Calculated properties

Ta3VS10 [Amm2] / WC / volume of the conventional unit cell (28 atoms): 760.6 Å³